DFT results

- monoclinic Ba₂GaO₃ (P2₁): r²SCAN unit-cell volume 459.1 Å³, number of formula units Z 4
- Sr2ZnPBi (Cmc21): r²SCAN+rVV10 unit-cell volume 574.3 Å³, number of formula units Z 4, volume per atom 28.71 Å³
- In4GaSb5 (R-3m): GGA-PBEsol unit-cell volume (hexagonal axes) 798.3 Å³, number of atoms in the cell 30, volume per atom 26.61 Å³
- Nb3TeSe (Cmcm): r²SCAN+D3(BJ) unit-cell volume 420.8 Å³, number of formula units Z 4, volume per atom 21.04 Å³
- tetragonal Zr₂TiC₂ (P4/mbm): OFR2 unit-cell volume 129.2 Å³, number of atoms in the cell 10
- hexagonal La₃CuSiS₇ (P6₃): r²SCAN unit-cell volume (24 atoms) 543.7 Å³
- tetragonal BaCo₂O₄ (I4̄): r²SCAN+U unit-cell volume (Z = 2) 226.9 Å³
- Sr2YAlO5 (Fmmm): r²SCAN unit-cell volume (72 atoms) 964.1 Å³, volume per atom 13.39 Å³
- InGeSb (Cm): PET-OMat-S (machine-learned potential) unit-cell volume (Z = 4) 309.4 Å³
- LiVN2 (P4/nmm): HSE unit-cell volume (8 atoms) 86.72 Å³
- hexagonal UCoAl₄ (P6̄2m): MACE-MPA-0 (machine-learned potential) unit-cell volume (Z = 3) 296.2 Å³, volume per atom 16.45 Å³
- Ti5Pt3 (Cmmm): GGA-PBEsol unit-cell volume (16 atoms) 246.0 Å³
- Pd2CoNiGe2 (P-4m2): SG4 unit-cell volume 79.31 Å³, number of formula units Z 1, volume per atom 13.22 Å³
- tetragonal K₂MgNiF₆ (P4/mmm): r²SCAN+U unit-cell volume (Z = 1) 127.9 Å³
- tetragonal CuCo₂Ni (I4̄m2): GGA-PBEsol unit-cell volume (Z = 2) 84.87 Å³
- monoclinic WAl₃₁Bi₁₆P₁₆ (C2): r²SCAN+rVV10 unit-cell volume 3250 Å³, number of atoms in the cell 128, volume per atom 25.39 Å³
- KBaBi (P63/mmc): HSE unit-cell volume 245.8 Å³, number of formula units Z 2, volume per atom 40.97 Å³
- orthorhombic RbNaH₂I₄ (I222): HSE unit-cell volume 601.9 Å³, number of formula units Z 2, volume per atom 37.62 Å³
- monoclinic V₄Pd₅Pt₃ (C2): SOGGA unit-cell volume 331.7 Å³, number of formula units Z 2, volume per atom 13.82 Å³
- hexagonal Hf₄GaGeSi₂ (P6̄m2): r²SCAN unit-cell volume 158.6 Å³, number of formula units Z 1
- orthorhombic GaAlO₃ (Pna2₁): r²SCAN unit-cell volume (40 atoms) 384.4 Å³
- VZn2Al (P4/mmm): GGA-PBE unit-cell volume 56.51 Å³, number of formula units Z 1
- Y2Fe2Br (P-6m2): GGA-PBE unit-cell volume (Z = 1) 110.3 Å³, volume per atom 22.06 Å³
- orthorhombic Si₂SnGeO₈ (Cmm2): MACE-MPA-0 (machine-learned potential) unit-cell volume 228.5 Å³, number of formula units Z 2, volume per atom 9.521 Å³